| compound | symmetry | system | functional | remark | ΔE relative to the Fm-3m configuration [meV/atom] |
|---|---|---|---|---|---|
| cubic YPd2Bi | Pm-3m, no. 221 | - | TPSS | doubtful: it includes the strain energy of another functional's geometry | 103.3 |
| tetragonal NbWMn2 | P4/mmm, no. 123 | P4/mmm ordering, 33% unlike pairs | MACE-MPA-0 (machine-learned potential) | - | -3.302 |
| tetragonal Ba2TiSnO6 | P4/mmm, no. 123 | P4/mmm ordering, 33% unlike pairs | BLYP+U | doubtful: it includes the strain energy of another functional's geometry | 8.608 |